DFT results

According to r²SCAN with HSE06 band edges, Bi on Mg's site in Bi2MgO4 [C2/m] (remark: further charges may be stable) has a transition level above valence band (+3/+1) of 1.27 eV, a transition level below conduction band (+3/+1) of 1.96 eV and a transition level above valence band (+1/-3) of 3.02 eV.
At the r²SCAN+rVV10 with HSE06 band edges level, tetragonal InGaSb2(100) [zincblende (110)] on cubic CaF2(110) shows a valence offset (film less substrate) of 6.19 eV and a conduction offset (film less substrate) of -3.19 eV.
According to r²SCAN+rVV10, Pu3Br7F [Cm] has a states at the Fermi level of 0.72 per eV per atom.
According to HSE06 + SOC, Ge/Si0.34375Ge0.625Sn0.03125 on Ge(110) has an electron barrier from the first layer into the second of -0.016 eV, a hole barrier from the first layer into the second of 0.193 eV, a theoretical first layer's gap of 0.716 eV and a theoretical second layer's gap of 0.893 eV.